Simulation summary

Q: What does r2SCAN+rVV10 with HSE06 band edges give for a Sn dopant on an As site (Sn_As) in monoclinic LaAs2 (P21/c, no. 14) (on the 4e position, fractional coordinates 0.28, 0.62, 0.45)?
A: The zero-phonon line for electron capture in charge state 0 is 0.24 eV, the E_rel (e⁻ capture at q = 0) is 0.13 eV, the mean energy of the phonons coupled to electron capture by a center of charge 0 is 15 meV, the S (Huang–Rhys, lower bound) for e⁻ capture at q = 0 is 8.2 and the classical barrier for nonradiative electron capture in the 0 charge state is 0.02 eV.

Task: estimate the r2SCAN result for monoclinic CrFe2Se4 (Cm, no. 8).
Answer: ΔE_hull 71 meV per atom, E_coh 3.78 eV/atom and volumetric mass density 5.87 g/cc

Task: estimate the r2SCAN with spin–orbit coupling result for p-type transport in vacancy-ordered double perovskite Cs2TeBr6.
Answer: maximum S²σ/τ at 300 K 20 ×10¹⁰ W/(m K² s), maximum S²σ/τ at 600 K 26 ×10¹⁰ W/(m K² s) and maximum S²σ/τ at 900 K 28 ×10¹⁰ W/(m K² s)

Q: What does r2SCAN give for Ba2LaRuO6 (R-3)?
A: The ΔE_hull is 0.0 meV per atom, the E_coh is 5.79 eV/atom and the volumetric mass density is 6.46 g/cc.

Task: estimate the r2SCAN result for monoclinic AlZnLa (C2/m, no. 12).
Answer: ΔHf -0.48 eV/atom

Q: What does PBEsol give for rhombohedral Ga2In3N5 (R3m, no. 160)?
A: The ΔHf is -0.15 eV/atom.

Task: estimate the r2SCAN result for monoclinic NpCuPb2O8 (C2/m, no. 12).
Answer: electron effective mass m* 0.87 mₑ

Task: estimate the r2SCAN+rVV10 result for tetragonal TlLiPo (P4/nmm, no. 129).
Answer: average Bader volume of Li 4.1 Å3, average Bader volume of Tl 34.4 Å3 and average Bader volume of Po 50.7 Å3

Q: What does r2SCAN with spin–orbit coupling give for monoclinic TeBr4 (C2/c, no. 15)?
A: The spin splitting ΔEVB is 0.00 meV, the coefficient α of the SOC-induced valence-band spin splitting is 0.00 eV Å, the spin-orbit-induced spin splitting in the conduction band is 0.00 meV and the CB spin-splitting coefficient α is 0.00 eV Å.

Task: estimate the r2SCAN+rVV10 result for amorphous Ta2O5-TiO2-La2O3 (41.3 mol% TiO2 and 10.3 mol% La2O3, balance Ta2O5) (remark: a learned potential made the glass; this method failed its lab check; its conductivities tend to be low).
Answer: thermal conductivity (Allen-Feldman, 100 K) 0.365 W/(m·K), thermal conductivity (Allen-Feldman, 150 K) 0.496 W/(m·K), thermal conductivity (Allen-Feldman, 200 K) 0.593 W/(m·K), thermal conductivity (Allen-Feldman, 250 K) 0.664 W/(m·K), thermal conductivity (Allen-Feldman, 400 K) 0.785 W/(m·K) and thermal conductivity (Allen-Feldman, 500 K) 0.824 W/(m·K)

Measurements on La5Ge3 (P63/mcm) find a = 8.96, c = 6.8 Å (hexagonal).
Q: What does r2SCAN+D3 give for hexagonal La5Ge3 (P63/mcm, no. 193)?
A: The cell length a is 8.990 Å and the cell length c is 6.885 Å.

Task: estimate the r2SCAN result for monoclinic Ta2SrH6 (Cc, no. 9).
Answer: ΔHf -0.35 eV/atom